Simulation summary

We ran r2SCAN+SOC on hole-type charge carriers in monoclinic ordered YAgTe1.5Se0.5 in Cm (remark: The undoped crystal's own electrons and holes change the coefficient by 10 μV/K or more up to 10¹⁸ per cm³ at 900 K, and the second set's often at heavier doping and lower temperature too. Those values hang on the gap, and on giving electrons and holes the same relaxation time. r2SCAN usually makes a gap too narrow. HSE06 gives these bands a gap of 1.23 eV) and found that its highest power factor over relaxation time (300 K) is 5.0 ×10¹⁰ W/(m K² s), its highest power factor over relaxation time (600 K) is 18 ×10¹⁰ W/(m K² s) and its highest power factor over relaxation time (900 K) is 34 ×10¹⁰ W/(m K² s).
When electron carriers in tetragonal ordered CuIn0.5Ga0.5Se2 in I-4 is calculated with r2SCAN+SOC (remark: The undoped crystal's own electrons and holes change the coefficient by 10 μV/K or more up to 10¹⁸ per cm³ at 600 K and up to 10¹⁹ at 900 K, and the second set's often at heavier doping and lower temperature too. Those values hang on the gap, and on giving electrons and holes the same relaxation time. r2SCAN usually makes a gap too narrow. HSE06 gives these bands a gap of 1.03 eV), the highest power factor over relaxation time (with a coefficient of at least 100 microvolt per K, 900 K) is 4.6 ×10¹⁰ W/(m K² s).
We ran r2SCAN+SOC on hole-type charge carriers in orthorhombic H2LiO4P in Pna21 (remark: The holes are so heavy that they may hop rather than move in bands, which the calculation assumes) and found that its highest power factor over relaxation time (300 K) is 18 ×10¹⁰ W/(m K² s), its highest power factor over relaxation time (600 K) is 24 ×10¹⁰ W/(m K² s) and its highest power factor over relaxation time (900 K) is 24 ×10¹⁰ W/(m K² s).
When hole-type charge carriers in layered perovskite NaO4TiY in Pbcm is calculated with r2SCAN+SOC, the highest power factor over relaxation time (with a coefficient of at least 100 microvolt per K, 300 K) is 4.5 ×10¹⁰ W/(m K² s).
We ran HSE06+SOC on electron carriers in monoclinic Ag2GeTe3 in Cc and found that its highest power factor over relaxation time (300 K) is 6.4 ×10¹⁰ W/(m K² s), its highest power factor over relaxation time (600 K) is 17 ×10¹⁰ W/(m K² s) and its highest power factor over relaxation time (900 K) is 24 ×10¹⁰ W/(m K² s).
When holes in Au4SnP10 in R3m is calculated with HSE06+SOC, the highest power factor over relaxation time (300 K) is 2.5 ×10¹⁰ W/(m K² s), the highest power factor over relaxation time (600 K) is 6.9 ×10¹⁰ W/(m K² s) and the highest power factor over relaxation time (900 K) is 13 ×10¹⁰ W/(m K² s).
We ran r2SCAN+SOC on hole-type charge carriers in tetragonal O6ScTaTi in P42nm and found that its highest power factor over relaxation time (300 K) is 6.1 ×10¹⁰ W/(m K² s), its highest power factor over relaxation time (600 K) is 16 ×10¹⁰ W/(m K² s) and its highest power factor over relaxation time (900 K) is 27 ×10¹⁰ W/(m K² s).
We ran r2SCAN+SOC on electrons in Ba2Mg2P3 in C2/m (remark: The undoped crystal's own electrons and holes change the coefficient by 10 μV/K or more up to 10¹⁸ per cm³ at 600 K and up to 10¹⁹ at 900 K, and the second set's often at heavier doping and lower temperature too. Those values hang on the gap, and on giving electrons and holes the same relaxation time. r2SCAN usually makes a gap too narrow. HSE06 gives these bands a gap of 0.94 eV) and found that its highest power factor over relaxation time (300 K) is 8.6 ×10¹⁰ W/(m K² s), its highest power factor over relaxation time (600 K) is 16 ×10¹⁰ W/(m K² s) and its highest power factor over relaxation time (900 K) is 22 ×10¹⁰ W/(m K² s).
We ran r2SCAN+SOC on electron carriers in tetragonal F4K2Mg in I4/mmm and found that its highest power factor over relaxation time (300 K) is 3.2 ×10¹⁰ W/(m K² s), its highest power factor over relaxation time (600 K) is 8.8 ×10¹⁰ W/(m K² s) and its highest power factor over relaxation time (900 K) is 16 ×10¹⁰ W/(m K² s).
When electrons in SiO2 in P6322 is calculated with r2SCAN+SOC, the highest power factor over relaxation time (300 K) is 3.1 ×10¹⁰ W/(m K² s), the highest power factor over relaxation time (600 K) is 8.9 ×10¹⁰ W/(m K² s) and the highest power factor over relaxation time (900 K) is 16 ×10¹⁰ W/(m K² s).
When hole-type charge carriers in tetragonal F4GaH4N in I4/mcm is calculated with r2SCAN+SOC (remark: The holes are so heavy that they may hop rather than move in bands, which the calculation assumes), the highest power factor over relaxation time (300 K) is 18 ×10¹⁰ W/(m K² s), the highest power factor over relaxation time (600 K) is 21 ×10¹⁰ W/(m K² s) and the highest power factor over relaxation time (900 K) is 20 ×10¹⁰ W/(m K² s).
When holes in Ag4SnP10 in R3m is calculated with r2SCAN+SOC (remark: The undoped crystal's own electrons and holes change the coefficient by 10 μV/K or more up to 10²⁰ per cm³ at 300 K, up to 10²⁰ at 600 K and up to 10²⁰ at 900 K, and the second set's often at heavier doping and lower temperature too. Those values, of which some even have their sign reversed, hang on the overlap, and on giving electrons and holes the same relaxation time. r2SCAN can close a real gap. HSE06 gives these bands no gap), the highest power factor over relaxation time (300 K) is 2.0 ×10¹⁰ W/(m K² s), the highest power factor over relaxation time (600 K) is 8.3 ×10¹⁰ W/(m K² s) and the highest power factor over relaxation time (900 K) is 16 ×10¹⁰ W/(m K² s).
We ran HSE06+SOC on electron carriers in orthorhombic AgAsK2 in Cmcm and found that its highest power factor over relaxation time (with a coefficient of at least 100 microvolt per K, 300 K) is 4.0 ×10¹⁰ W/(m K² s), its highest power factor over relaxation time (with a coefficient of at least 100 microvolt per K, 600 K) is 16 ×10¹⁰ W/(m K² s) and its highest power factor over relaxation time (with a coefficient of at least 100 microvolt per K, 900 K) is 35 ×10¹⁰ W/(m K² s).
When holes in HIO3 in P212121 is calculated with HSE06+SOC, the highest power factor over relaxation time (300 K) is 9.1 ×10¹⁰ W/(m K² s), the highest power factor over relaxation time (600 K) is 18 ×10¹⁰ W/(m K² s) and the highest power factor over relaxation time (900 K) is 23 ×10¹⁰ W/(m K² s).
We ran r2SCAN+SOC on hole-type charge carriers in trigonal S2SeSr3 in P-3m1 and found that its highest power factor over relaxation time (300 K) is 5.2 ×10¹⁰ W/(m K² s), its highest power factor over relaxation time (600 K) is 14 ×10¹⁰ W/(m K² s) and its highest power factor over relaxation time (900 K) is 26 ×10¹⁰ W/(m K² s).
We ran HSE06+SOC on electron carriers in cubic AsRhSe in P213 and found that its highest power factor over relaxation time (300 K) is 28 ×10¹⁰ W/(m K² s), its highest power factor over relaxation time (600 K) is 73 ×10¹⁰ W/(m K² s) and its highest power factor over relaxation time (900 K) is 110 ×10¹⁰ W/(m K² s).
We ran r2SCAN+SOC on hole-type charge carriers in orthorhombic Ag3PTe4 in Pmn21 (remark: The undoped crystal's own electrons and holes change the coefficient by 10 μV/K or more up to 10¹⁸ per cm³ at 300 K, up to 10¹⁹ at 600 K and up to 10²⁰ at 900 K, and the second set's often at heavier doping and lower temperature too. Those values hang on the gap, and on giving electrons and holes the same relaxation time. r2SCAN usually makes a gap too narrow. HSE06 gives these bands a gap of 0.52 eV) and found that its highest power factor over relaxation time (600 K) is 17 ×10¹⁰ W/(m K² s) and its highest power factor over relaxation time (900 K) is 26 ×10¹⁰ W/(m K² s).
When hole-type charge carriers in monoclinic Cd2CuGaS4 in Cm is calculated with r2SCAN+SOC (remark: The undoped crystal's own electrons and holes change the coefficient by 10 μV/K or more up to 10¹⁸ per cm³ at 300 K, up to 10¹⁹ at 600 K and up to 10²⁰ at 900 K, and the second set's often at heavier doping and lower temperature too. Those values, of which some even have their sign reversed, hang on the gap, and on giving electrons and holes the same relaxation time. r2SCAN usually makes a gap too narrow. HSE06 gives these bands a gap of 1.13 eV), the highest power factor over relaxation time (300 K) is 11 ×10¹⁰ W/(m K² s), the highest power factor over relaxation time (600 K) is 21 ×10¹⁰ W/(m K² s) and the highest power factor over relaxation time (900 K) is 30 ×10¹⁰ W/(m K² s).
We ran r2SCAN+SOC on hole-type charge carriers in monoclinic AsSe2 in C2/m (remark: The undoped crystal's own electrons and holes change the coefficient by 10 μV/K or more up to 10¹⁹ per cm³ at 900 K, and the second set's often at heavier doping and lower temperature too. Those values hang on the gap, and on giving electrons and holes the same relaxation time. r2SCAN usually makes a gap too narrow. HSE06 gives these bands a gap of 1.08 eV) and found that its highest power factor over relaxation time (300 K) is 24 ×10¹⁰ W/(m K² s), its highest power factor over relaxation time (600 K) is 58 ×10¹⁰ W/(m K² s) and its highest power factor over relaxation time (900 K) is 89 ×10¹⁰ W/(m K² s).
We ran r2SCAN+SOC on electron carriers in orthorhombic InLaTe2 in Amm2 (remark: The undoped crystal's own electrons and holes change the coefficient by 10 μV/K or more up to 10¹⁹ per cm³ at 600 K and up to 10¹⁹ at 900 K, and the second set's often at heavier doping and lower temperature too. Those values hang on the gap, and on giving electrons and holes the same relaxation time. r2SCAN usually makes a gap too narrow. HSE06 gives these bands a gap of 0.41 eV) and found that its highest power factor over relaxation time (300 K) is 11 ×10¹⁰ W/(m K² s), its highest power factor over relaxation time (600 K) is 26 ×10¹⁰ W/(m K² s) and its highest power factor over relaxation time (900 K) is 51 ×10¹⁰ W/(m K² s).
When electron carriers in alpha-Br3CsSn is calculated with r2SCAN+SOC (remark: The undoped crystal's own electrons and holes change the coefficient by 10 μV/K or more up to 10¹⁸ per cm³ at 600 K and up to 10¹⁹ at 900 K, and the second set's often at heavier doping and lower temperature too. Those values, of which some even have their sign reversed, hang on the gap, and on giving electrons and holes the same relaxation time. r2SCAN usually makes a gap too narrow. HSE06 gives these bands a gap of 0.34 eV), the highest power factor over relaxation time (with a coefficient of at least 100 microvolt per K, 300 K) is 1.6 ×10¹⁰ W/(m K² s) and the highest power factor over relaxation time (with a coefficient of at least 100 microvolt per K, 600 K) is 11 ×10¹⁰ W/(m K² s).
We ran HSE06+SOC on electrons in Ag2Zn3F8 in C2/m and found that its highest power factor over relaxation time (300 K) is 3.0 ×10¹⁰ W/(m K² s), its highest power factor over relaxation time (600 K) is 8.3 ×10¹⁰ W/(m K² s) and its highest power factor over relaxation time (900 K) is 15 ×10¹⁰ W/(m K² s).
We ran HSE06+SOC on electron carriers in tetragonal Ag3CuIn4Te8 in P-4 and found that its highest power factor over relaxation time (with a coefficient of at least 100 microvolt per K, 600 K) is 2.9 ×10¹⁰ W/(m K² s) and its highest power factor over relaxation time (with a coefficient of at least 100 microvolt per K, 900 K) is 6.8 ×10¹⁰ W/(m K² s).
We ran r2SCAN+SOC on hole-type charge carriers in monoclinic BiS2 in C2/m (remark: The undoped crystal's own electrons and holes change the coefficient by 10 μV/K or more up to 10¹⁸ per cm³ at 900 K, and the second set's often at heavier doping and lower temperature too. Those values hang on the gap, and on giving electrons and holes the same relaxation time. r2SCAN usually makes a gap too narrow. HSE06 gives these bands a gap of 1.47 eV) and found that its highest power factor over relaxation time (300 K) is 35 ×10¹⁰ W/(m K² s), its highest power factor over relaxation time (600 K) is 68 ×10¹⁰ W/(m K² s) and its highest power factor over relaxation time (900 K) is 88 ×10¹⁰ W/(m K² s).
We ran HSE06+SOC on hole-type charge carriers in tetragonal MgNi2Sb2Ti in I-42d and found that its highest power factor over relaxation time (300 K) is 11 ×10¹⁰ W/(m K² s), its highest power factor over relaxation time (600 K) is 38 ×10¹⁰ W/(m K² s) and its highest power factor over relaxation time (900 K) is 71 ×10¹⁰ W/(m K² s).
We ran HSE06+SOC on electron carriers in monoclinic Ag2CdSe3SiTe in Cm and found that its highest power factor over relaxation time (with a coefficient of at least 100 microvolt per K, 900 K) is 7.3 ×10¹⁰ W/(m K² s).
We ran r2SCAN+SOC on hole-type charge carriers in trigonal CaSe3Sr2 in P-3m1 and found that its highest power factor over relaxation time (300 K) is 6.1 ×10¹⁰ W/(m K² s) and its highest power factor over relaxation time (600 K) is 15 ×10¹⁰ W/(m K² s).
We ran r2SCAN+SOC on electron carriers in cubic AsRhTe in P213 (remark: The undoped crystal's own electrons and holes change the coefficient by 10 μV/K or more up to 10¹⁸ per cm³ at 600 K and up to 10²⁰ at 900 K, and the second set's often at heavier doping and lower temperature too. Those values, of which some even have their sign reversed, hang on the gap, and on giving electrons and holes the same relaxation time. r2SCAN usually makes a gap too narrow. HSE06 gives these bands a gap of 0.96 eV) and found that its highest power factor over relaxation time (300 K) is 26 ×10¹⁰ W/(m K² s), its highest power factor over relaxation time (600 K) is 72 ×10¹⁰ W/(m K² s) and its highest power factor over relaxation time (900 K) is 110 ×10¹⁰ W/(m K² s).
When electron carriers in rhombohedral CuS3Sb in R-3 is calculated with HSE06+SOC, the highest power factor over relaxation time (with a coefficient of at least 100 microvolt per K, 300 K) is 4.8 ×10¹⁰ W/(m K² s).
When hole-type charge carriers in triclinic B2O6Zn3 in P-1 is calculated with r2SCAN+SOC, the highest power factor over relaxation time (300 K) is 9.1 ×10¹⁰ W/(m K² s), the highest power factor over relaxation time (600 K) is 11 ×10¹⁰ W/(m K² s) and the highest power factor over relaxation time (900 K) is 12 ×10¹⁰ W/(m K² s).
We ran r2SCAN+SOC on electron carriers in orthorhombic ordered Ba0.75Ca0.25Se in Cmmm and found that its highest power factor over relaxation time (300 K) is 9.5 ×10¹⁰ W/(m K² s), its highest power factor over relaxation time (600 K) is 28 ×10¹⁰ W/(m K² s) and its highest power factor over relaxation time (900 K) is 52 ×10¹⁰ W/(m K² s).
We ran r2SCAN+SOC on electron carriers in tetragonal AgO4Re in I41/a and found that its highest power factor over relaxation time (300 K) is 8.5 ×10¹⁰ W/(m K² s), its highest power factor over relaxation time (600 K) is 18 ×10¹⁰ W/(m K² s) and its highest power factor over relaxation time (900 K) is 27 ×10¹⁰ W/(m K² s).